{"formula": "BaMgTi2O6", "sg": "P-31m", "xc": "DFT (r2SCAN)", "cell volume V [Å³]": 142.4, "number of atoms in the cell": 10}
{"formula": "As1 Br2 K1 Sn2", "sg": "P-6m2", "xc": "DFT (r2SCAN)", "cell volume V (6 atoms) [Å³]": 186.9}
{"formula": "Ba1 Cl4 Pb1", "sg": "P4/mmm", "xc": "optB88-vdW", "cell volume V (6 atoms) [Å³]": 184.8}
{"formula": "Bi1 K1 Te2", "sg": "R-3m", "xc": "PET-OMat-S (machine-learned potential)", "cell volume V (hexagonal axes, Z = 3) [Å³]": 456.7}
{"formula": "Al1 Sc2", "sg": "P63/mmc", "xc": "PET-OMat-S (machine-learned potential)", "cell volume V (6 atoms) [Å³]": 127.9}
{"formula": "N5 Ta2 Ti2 Zr1", "sg": "Immm", "xc": "AM05", "cell volume V (Z = 2) [Å³]": 206.7}
{"formula": "In2Se2S", "sg": "R3m", "xc": "r2SCAN+rVV10", "cell volume V (hexagonal axes) [Å³]": 394.2, "number of formula units Z": 3}
{"formula": "As2 O2 Se1", "sg": "I4/mmm", "xc": "optB88-vdW", "cell volume V (10 atoms) [Å³]": 153.3}
{"formula": "Cd5 Mg3 Si4", "sg": "P-43m", "xc": "SCAN", "cell volume V [Å³]": 254.0, "number of formula units Z": 1, "volume per atom [Å³]": 21.17}
{"formula": "Al1 N5 Sc4", "sg": "I4/m", "xc": "DFT (r2SCAN)", "cell volume V [Å³]": 217.9, "number of formula units Z": 2}
{"formula": "Bi8Se3S", "sg": "P3m1", "xc": "DFT (PBE)", "cell volume V [Å³]": 377.1, "number of formula units Z": 1, "volume per atom [Å³]": 31.42}
{"formula": "Cd1 I3 Li1", "sg": "C2/m", "xc": "optB88-vdW", "cell volume V (20 atoms) [Å³]": 753.4}
{"formula": "Li2GeN2", "sg": "P21/c", "xc": "DFT (r2SCAN)", "cell volume V (20 atoms) [Å³]": 200.4}
{"formula": "Cd4 Mg2 S4 Se1 Te1", "sg": "Cm", "xc": "DFT (PBEsol)", "cell volume V (Z = 2) [Å³]": 627.2}
{"formula": "O2 Ti1", "sg": "P6422", "xc": "PET-OMat-S (machine-learned potential)", "cell volume V (9 atoms) [Å³]": 182.1}
{"formula": "rock-salt NaBr", "sg": "Fm-3m", "xc": "DFT (r2SCAN)", "cell volume V [Å³]": 210.6, "number of formula units Z": 4, "volume per atom [Å³]": 26.33}
{"formula": "Ag2 Ca1 Sn2 Y1", "sg": "P-3m1", "xc": "rev-vdW-DF2", "cell volume V [Å³]": 149.4, "number of atoms in the cell": 6}
{"formula": "Pt1 Si1", "sg": "P213", "xc": "DFT (PBEsol)", "cell volume V (Z = 4) [Å³]": 117.6}
{"formula": "AgReO4", "sg": "P42/m", "xc": "DFT (r2SCAN)", "cell volume V [Å³]": 297.5, "number of atoms in the cell": 12}
{"formula": "Ge3 N8 Sn3", "sg": "R-3m", "xc": "r2SCAN+D3(BJ)-ATM", "cell volume V (hexagonal axes) [Å³]": 480.7, "number of formula units Z": 3}
{"formula": "Ag1 As1 Se1", "sg": "P21/m", "xc": "DFT (PBEsol)", "cell volume V [Å³]": 121.4, "number of atoms in the cell": 6, "volume per atom [Å³]": 20.23}
{"formula": "ordered Mg0.5Zn0.5O", "sg": "P3m1", "xc": "MACE-MPA-0 (machine-learned potential)", "cell volume V [Å³]": 49.04, "number of atoms in the cell": 4}
{"formula": "F1 O2 Sb1", "sg": "Pnma", "xc": "DFT (r2SCAN)", "cell volume V (16 atoms) [Å³]": 205.4}
{"formula": "P4 Sn3", "sg": "P-43m", "xc": "DFT (LDA)", "cell volume V [Å³]": 164.4, "number of atoms in the cell": 7}